First-principles data

Within r2SCAN with hybrid band edges, a-Mg0.8Al0.2O1.1 in contact with Si (remark: a learned potential made the glass; this method failed its lab check) is found to have a ΔE_c (Mg0.8Al0.2O1.1 minus Si) of 1.665 eV and a ΔE_v (barrier for holes from Si into Mg0.8Al0.2O1.1) of 3.286 eV. Within PBEsol+DMFT at 600 K, YGeRuO6 (space group P-31c) (double counting: following, bands: pbesol, kelvin: 600) is found to have a relative DMFT spectral weight of the magnetic ions at the poorer gap edge (taken as 0 for no gap or a gap set by a wide band) of 51 %. Ba2OClF (space group P3m1) was studied in r2SCAN+rVV10, where its V_zz(O) equals -1.20 ×10²¹ V/m², its η of the EFG at O equals 0.00, its unsigned quadrupole coupling constant (QCC) of O equals 0.745 MHz, its highest O NQR frequency equals 0.224 MHz, its V_zz(Cl) equals 0.61 ×10²¹ V/m² and its η of the EFG at Cl equals 0.00. Within r²SCAN, CaAgSn3 (space group Cmmm) is found to have a V_zz(Ca) of -0.63 ×10²¹ V/m², a η of the EFG at Ca of 0.33, an unsigned quadrupole coupling constant (QCC) of Ca of 0.622 MHz, a highest Ca NQR frequency of 0.132 MHz, a V_zz(Ag) of -3.68 ×10²¹ V/m² and a η of the EFG at Ag of 0.44. Within r²SCAN, ZrO2 (space group Pnma) (at 600 K) is found to have an intragrain lattice thermal conductivity along a for a grain size of 100 nm of 4.2 W/(m K), a κ_L ∥ b (within one 100 nm grain) of 6.3 W/(m K) and a c-axis lattice thermal conductivity of a single 100 nm grain of 5.6 W/(m K). Within HSE06, CaZrGe2O7 (space group C2) is found to have a cell volume per atom of 13.4 A^3/atom. Within r²SCAN, SrBi2SnO6 (space group R3) (at 4 GPa) is found to have a lowest ω_opt(Γ) (< 0 if imaginary) of 80.65 cm⁻¹, a relative permittivity ε_r (electronic contribution, averaged over directions) of 5.212, a directionally averaged long-wavelength refractive index of 2.283 and a birefringence (n_e − n_o) of -0.087. WC-type TaC (+1.12% shear strain between [11-20] and [1-100]) was studied in r²SCAN (remark: without LO-TO splitting), where its maximum zone-center phonon frequency (no LO-TO splitting) equals 503 cm⁻¹. GdIBr (space group R3m) was studied in r2SCAN+rVV10, where its decomposition energy (negative if stable) equals 12 meV/atom. BaSr2GeI8 (space group P2/m) was studied in r2SCAN+rVV10, where its average Ba Bader charge equals 1.52 e, its average Sr Bader charge equals 1.55 e, its average Ge Bader charge equals 0.82 e and its average I Bader charge equals -0.68 e. The (1 1 0) face of AuAg (space group Pmma) (12.2 Å film) was studied in HSEsol (remark: doubtful: it includes the strain energy of another functional's geometry), where its surface energy σ equals 1.19 J/m2. Within r2SCAN+U, Sr4Ca4Co5Fe3O24 (space group P1) is found to have a n(Co 3d) per atom summed over filled states of 6.8, an occupied Co 3d band center relative to the Fermi level of -5.11 eV, a n(Fe 3d) per atom summed over filled states of 5.6, an occupied Fe 3d band center relative to the Fermi level of -5.93 eV, a n(O 2p) per atom summed over filled states of 5.1 and an occupied O 2p band center relative to the Fermi level of -2.70 eV. TiMn3Au8 (space group Immm) was studied in PBEsol (remark: doubtful: it relaxed to a cell whose proportions differ from the given one's by over 8%), where its formation enthalpy equals -0.16 eV atom⁻¹. Within r²SCAN, Ti3Nb2Pd (space group P4/mmm) is found to have a Drude plasma frequency of 3.59 eV, a root mean square (RMS) electron velocity on the Fermi surface of 2.92 ×10⁵ m/s, a product of electrical resistivity ρ and carrier mean free path λ of 12.1 ×10⁻¹⁶ Ω m², an ω_p,min of 2.22 eV, a largest principal plasma frequency of 4.10 eV and a product of bulk resistivity and mean free path (ρ_0λ) along the optimal axis of 9.42 ×10⁻¹⁶ Ω m². Within r²SCAN, YCuW2O8 (space group P2/c) is found to have a phonon free energy at 50 K of 67 meV/atom, a phonon free energy at 100 K of 65 meV/atom, a phonon free energy at 200 K of 53 meV/atom, a phonon free energy at 298 K of 35 meV/atom, a phonon free energy at 600 K of -58 meV/atom and a phonon free energy at 1000 K of -236 meV/atom. Within derived from HSE06, and from the Bethe-Salpeter equation (on r2SCAN's bands, from G0W0's gap), with any spin-orbit correction, BaGeTeO6 (space group P-6c2) is found to have an excitation energy of the lowest optically active exciton, including any spin-orbit correction of 5.70 eV. Within r²SCAN, NiRh7 (space group Fm-3m) is found to have a shortest Ni–Rh distance of 2.67 Å and a smallest rhodium–rhodium separation d_min of 2.67 Å. YAuOTe (space group P4/nmm) was studied in r²SCAN, where its V_zz(Y) equals 8.91 ×10²¹ V/m², its η of the EFG at Y equals 0.00, its V_zz(O) equals 0.42 ×10²¹ V/m², its η of the EFG at O equals 0.00, its unsigned quadrupole coupling constant (QCC) of O equals 0.258 MHz and its highest O NQR frequency equals 0.077 MHz. ordered ZnSe0.25S0.75 (space group Amm2) was studied in ensemble Monte Carlo (on r2SCAN's valleys corrected by HSE06), where its drop in electron drift velocity from its peak to its value at twice the peak field equals 28 %, its electron v_d,max equals 1.74 10⁷ cm/s, its field required for 90% of maximum electron velocity equals 49 kV/cm, its longitudinal electron mobility (∥ E, Monte Carlo) equals 450 cm²/Vs, its field E_p at the maximum of the electron velocity-field characteristic equals 65 kV/cm and its mean electron energy ⟨E⟩ (F = 100 kV/cm) equals 0.730 eV. Within dielectric-dependent PBE0, a-Be0.7La0.3O1.15 in contact with GaN (remark: a learned potential made the glass) is found to have a calculated E_g of the dielectric of 6.578 eV. Hf2W3Si4 (space group P2_1/c) was studied in r²SCAN, where its V_zz(Hf) equals -3.03 ×10²¹ V/m², its η of the EFG at Hf equals 0.48, its unsigned quadrupole coupling constant (QCC) of Hf equals 247 MHz and its highest Hf NQR frequency equals 51.6 MHz. Mg10AuBi4 (space group I4/m) was studied in r2SCAN+rVV10, where its average Bader volume per Mg atom equals 8.8 Å3, its average Bader volume per Au atom equals 64.4 Å3 and its average Bader volume per Bi atom equals 61.8 Å3. Within r2SCAN with spin–orbit coupling, conduction-band electrons in BaAg2SnTeS3 (space group P1) (remark: The undoped crystal's own electrons and holes change the coefficient by 10 μV/K or more up to 10¹⁸ per cm³ at 900 K, and the second set's often at heavier doping and lower temperature too. Those values hang on the gap, and on giving electrons and holes the same relaxation time. r2SCAN usually makes a gap too narrow. HSE06 gives these bands a gap of 1.31 eV) is found to have a largest ratio of power factor to scattering time at 300 K of 9.7 ×10¹⁰ W/(m K² s), a largest ratio of power factor to scattering time at 600 K of 22 ×10¹⁰ W/(m K² s) and a largest ratio of power factor to scattering time at 900 K of 28 ×10¹⁰ W/(m K² s). Within r2SCAN+rVV10 with HSE06 band edges, Sn on In's site in AgInGeTe4 (space group I-4) (in the growth that favours it most) is found to have a defect formation energy of the +1 charge state for E_F at the valence band edge of -0.24 eV, a defect formation energy of the 0 charge state for E_F at the valence band edge of 0.60 eV and a defect formation energy of the -1 charge state for E_F at the valence band edge of 1.50 eV. Within r2SCAN+rVV10, Y6MnBi2 (space group P-62m) is found to have an average energy of a set of vacancies of 1.72 eV. Within r²SCAN, Pd2AuZn9 (space group P4/mmm) (remark: metallic, and in good metals electrons carry most of the heat) is found to have a bulk/shear modulus ratio of 3.72, a longitudinal sound velocity v_L of 4.20 km s⁻¹, a transverse wave speed c_T of 1.87 km s⁻¹, an average sound velocity of 2.11 km s⁻¹, a Debye temperature of 260 K and a minimum phonon thermal conductivity of 0.75 W/(m K). C2H4N2Te2 (space group P2_1/c) was studied in rVV10, where its m_e* equals 1.16 m_e. CdB2TiO6 (space group R-3) was studied in PBEsol, where its lowest ω_opt(Γ) (< 0 if imaginary) equals 144.4 cm⁻¹, its relative permittivity ε_r (electronic contribution, averaged over directions) equals 4.749, its directionally averaged long-wavelength refractive index equals 2.179 and its birefringence (n_e − n_o) equals -0.214. rhombohedral YOF(0001)/cubic PbS(111) was studied in r2SCAN+rVV10, where its work per unit area to separate the interface into two free surfaces equals 0.17 J/m2, its shortest distance across the interface equals 2.94 Å and its interface dipole Δ equals -0.10 eV. CuMgCoF6 (space group C2/c) was studied in r2SCAN+U, where its specific heat c_v at 298 K equals 0.723 J g⁻¹ K⁻¹. Ca2AgAu6 (space group P-3m1) was studied in r²SCAN, where its L* value equals 84, its a* coordinate in CIELAB color space equals 2, its colour coordinate b* equals 13 and its metric chroma C*_ab equals 13. CuPN2 (space group I-42d) (+2.25% uniaxial strain along [110], other dimensions held) was studied in r²SCAN, where its ΔE vs. the undeformed cell equals 4.673 meV/atom and its σ (uniaxial, tension positive) equals 7.343 GPa.